Computed values

TaVSi3C5 (space group Cm, monoclinic) | DFT (PBEsol) | unit-cell volume (20 atoms): 224.8 Å³ | volume per atom: 11.24 Å³
Mo2NbN3 (space group P-6, hexagonal) | LAK | unit-cell volume: 68.24 Å³ | number of atoms in the cell: 6
LaIr5P2 (space group Immm, orthorhombic) | DFT (r2SCAN) | unit-cell volume: 254.9 Å³ | number of formula units Z: 2 | volume per atom: 15.93 Å³
KVS2 (space group I-42d, tetragonal) | DFT (PBE) | unit-cell volume: 429.9 Å³ | number of atoms in the cell: 16 | volume per atom: 26.87 Å³
Sn4ZnTe5 (space group I4) | PET-OMAD-S (machine-learned potential) | unit-cell volume: 587.5 Å³ | number of atoms in the cell: 20
Cs2AgCoI6 (space group P-3m1, trigonal) | DFT (PBEsol) | unit-cell volume: 377.3 Å³ | number of atoms in the cell: 10
ordered HgS0.5Te0.5 (space group R3m, rhombohedral) | DFT (PBEsol) | unit-cell volume (hexagonal axes, 24 atoms): 717.6 Å³
Ti4MnAl3 (space group P4/mmm, tetragonal) | DFT (r2SCAN) | unit-cell volume (Z = 1): 123.0 Å³